Simulation summary

Task: estimate the r²SCAN result for Ag2O3 (Fdd2).
Answer: (∂Eg/∂T)_V at room temperature -0.25 meV/K, electron-phonon zero-point renormalization of the band gap (fixed lattice) -70 meV and fixed-lattice el-ph ΔEg(300 K) including ZPR -117 meV

Task: estimate the r²SCAN result for La6MoO12 (R-3).
Answer: (∂Eg/∂T)_V at room temperature -0.94 meV/K, electron-phonon zero-point renormalization of the band gap (fixed lattice) -888 meV and fixed-lattice el-ph ΔEg(300 K) including ZPR -1073 meV